{"compound": "Zr2TiN3", "space_group": "Immm", "method": "r2SCAN", "first-neighbor distance r(Ti–N) [Å]": 2.20, "first-neighbor distance r(Zr–N) [Å]": 2.23}